formula; symmetry; theory; result
CaPd₃Te; P2₁/m; DFT (r2SCAN); N(E_F) with SOC 0.43 per eV per atom
UCuGe; P-6m2; DFT (r2SCAN); N(E_F) with SOC 0.88 per eV per atom
Ni₄PdPt₃; P4mm; DFT (r2SCAN); N(E_F) with SOC 0.94 per eV per atom
Ni₇Au₂; P-31m; DFT (r2SCAN); N(E_F) with SOC 1.22 per eV per atom
TaWAl₂; Pm; DFT (r2SCAN); "N(E_F) with SOC 0.37 per eV per atom; E_coh with spin-orbit coupling 5.75 eV per atom"
Li2Cr3PaN6; C2/m; DFT (r2SCAN); N(E_F) with SOC 0.22 per eV per atom
Cu₂Au₇; P-62m; DFT (r2SCAN); N(E_F) with SOC 0.28 per eV per atom
Hf3Ir5; Cmmm; DFT (r2SCAN); "N(E_F) with SOC 0.44 per eV per atom; E_coh with spin-orbit coupling 7.19 eV per atom"
MnRuPt₆; C2/m; DFT (r2SCAN); "N(E_F) with SOC 1.01 per eV per atom; E_coh with spin-orbit coupling 5.23 eV per atom"
Ti₄Ir₂N; Fd-3m; DFT (r2SCAN); "N(E_F) with SOC 0.82 per eV per atom; E_coh with spin-orbit coupling 6.36 eV per atom"
BaPtZn; P-6m2; DFT (r2SCAN); N(E_F) with SOC 0.29 per eV per atom
YbMn₂; Ama2; DFT (r2SCAN); N(E_F) with SOC 1.67 per eV per atom
MgHfZrAg; P4mm; DFT (r2SCAN); N(E_F) with SOC 0.36 per eV per atom
Mg₃AgAu₅; P6₃/mcm; DFT (r2SCAN); N(E_F) with SOC 0.32 per eV per atom
Li₄Np₃VSe₈; R-3m; DFT (r2SCAN); N(E_F) with SOC 0.20 per eV per atom
NiPdPt₄; P4/mmm; DFT (r2SCAN); N(E_F) with SOC 1.18 per eV per atom